Computed values

With r2SCAN+rVV10, we obtain for Ba6Te5S [C2/m] a vibrational entropy at 50 K of 115 J/(mol K), a vibrational entropy at 100 K of 271 J/(mol K), a vibrational entropy at 200 K of 462 J/(mol K), a vibrational entropy at 298 K of 578 J/(mol K), a vibrational entropy at 600 K of 786 J/(mol K) and a vibrational entropy at 1000 K of 938 J/(mol K).